First-principles data

We ran MACE-MPA-0 (machine-learned potential) on calcium tungsten nitride (Ca<sub>3</sub>W<sub>2</sub>N<sub>6</sub>) [I4/mmm, tetragonal] and found that its C<sub>11</sub> is 203.1 GPa, its C<sub>12</sub> is 146.2 GPa, its C<sub>13</sub> is 84.49 GPa, its C<sub>33</sub> is 209.5 GPa and its C<sub>44</sub> is -98.07 GPa. When V4FeTe4 [I4/m] is calculated with PET-OMat-S (machine-learned potential), the C<sub>11</sub> is 64.23 GPa, the C<sub>12</sub> is 67.12 GPa, the C<sub>13</sub> is 30.73 GPa, the C<sub>33</sub> is 128.8 GPa and the C<sub>44</sub> is 45.61 GPa.